Simulation summary

Task: estimate the PET-MAD-S 1.6 (machine-learned potential) result for GeScBiS2Te2 (space group Imm2) (1 + 1 superlattice).
Answer: heat of formation -0.66 eV atom⁻¹

Task: estimate the r²SCAN result for K4LiSn2N3 (space group P212121, No. 19).
Answer: heat of formation -0.26 eV atom⁻¹

Q: What does PET-OMat-S (machine-learned potential) give for ordered AlP0.8Sb0.2 (space group R3m, No. 160)?
A: The heat of formation is -0.48 eV atom⁻¹.

Q: What does r2SCAN+rVV10 give for DySi3O (space group P21/m, No. 11)?
A: The heat of formation is -1.35 eV atom⁻¹.

Q: What does r²SCAN give for Ti5VMn4 (space group P4/mmm)?
A: The heat of formation is -0.08 eV atom⁻¹.

Task: estimate the r²SCAN result for NaNi4O8 (space group C2/m).
Answer: heat of formation -1.09 eV atom⁻¹

Q: What does HSE06 give for MgCdGe2O4 (space group Pmm2)?
A: The heat of formation is -1.32 eV atom⁻¹.

Q: What does RPA@r2SCAN give for CuAuAgIn (space group I-4m2, No. 119)?
A: The heat of formation is -0.10 eV atom⁻¹.

Q: What does PET-MAD-S 1.6 (machine-learned potential) give for MgPt2In (space group P4/mmm)?
A: The heat of formation is -0.71 eV atom⁻¹.

Task: estimate the r²SCAN result for Ca2Rh4ZnSn3 (space group P-4m2, No. 115).
Answer: heat of formation -0.63 eV atom⁻¹

Task: estimate the r2SCAN+rVV10 result for Y3RuSb6 (space group P1, No. 1).
Answer: heat of formation -0.85 eV atom⁻¹

Task: estimate the r²SCAN result for Mg3Ni6Ga2 (space group Im-3m).
Answer: heat of formation -0.27 eV atom⁻¹

Task: estimate the r²SCAN result for Mg3NiIr2In3 (space group P-62m).
Answer: heat of formation -0.28 eV atom⁻¹

Task: estimate the r²SCAN result for Ba3Au3In8 (space group Immm, No. 71).
Answer: heat of formation -0.55 eV atom⁻¹

Q: What does r²SCAN give for HfNbO3N (space group P21)?
A: The heat of formation is -2.84 eV atom⁻¹.

Task: estimate the r²SCAN result for WTiSiGe3 (space group Amm2, No. 38).
Answer: heat of formation -0.13 eV atom⁻¹